Sr$_{2}$InNbO$_{6}$ (C2/m, #12) by r2SCAN shifted to the HSE06 gap → refractive index n (λ → ∞) 2.02, optical permittivity ε$_{opt}$ 4.09, refractive index n (λ = 589 nm) 2.07, long-wavelength refractive-index anisotropy 0.020, birefringence at 589 nm 0.021, Abbe's number 32
Sm(OH)2Br (P21/m) by HSE06+D3 → formation energy -2.17 eV/atom
La$_{4}$Bi$_{2}$S$_{9}$ (Pnma, #62), La monovacancy, site 4c at 0.32 0.25 0.27 by r2SCAN+rVV10 with HSE06 band edges (remark: further charges may be stable) → (+3/+1) thermodynamic transition level above the valence band edge 0.41 eV, (+3/+1) thermodynamic transition level below the conduction band edge 1.29 eV, (-1/-3) thermodynamic transition level above the valence band edge 0.72 eV, (-1/-3) thermodynamic transition level below the conduction band edge 0.98 eV
Li2AgBi3Se6 (C2/m) by r²SCAN → calculated band gap 0.81 eV
VNi$_{5}$ (C2/m, #12) by r²SCAN → average volume per atom 10.7 Å³/atom
HgTe (Pnma, #62) by r2SCAN+rVV10 → d$_{NN}$(Hg–Te) 2.76 Å
CsH2I (Pmmn), +1.6% biaxial strain in the (001) plane by HISS → calculated smallest valence-to-conduction band gap at the same k-point 5.870 eV
YNiGa4 (Cmcm) by r²SCAN → Δ$_{SC}$ 0.087 meV, London penetration depth λ$_{L}$ 49 nm, coherence length 1100 nm, electronic heat capacity coefficient renormalised by electron-phonon coupling 6.4 mJ/(K² mol of formula units), spin-summed Fermi-level DOS 0.31 per eV per atom, plasma frequency ω$_{p}$ 4.8 eV
ErBi$_{2}$O$_{4}$Cl (P4/mmm, #123) by r2SCAN + spin-orbit coupling → S$_{undoped}$(900 K) with DOS scattering -968 μV K⁻¹
Co$_{2}$Ni$_{3}$Cu$_{2}$Al$_{7}$ (Amm2, #38) by r²SCAN → a-axis length 2.849 Å, b 4.076 Å, unit-cell parameter c 28.65 Å, density 6.088 g/cc, average nearest-neighbor distance 2.462 Å, shortest bond length from Al to its first coordination sphere 2.427 Å
Mg3WN4 (Pmn21) by G0W0 with the Bethe-Salpeter equation (from r2SCAN) → G0W0-BSE energy of the first direct exciton 4.43 eV, lowest singlet exciton binding energy based on G0W0 quasiparticle energies 1.054 eV
Hf$_{3}$VIr$_{12}$ (P4/mmm, #123) by r²SCAN → reflectivity at 450 nm 59 %, reflectivity at 550 nm 61 %, reflectivity at 633 nm 60 %, reflectivity at 650 nm 58 %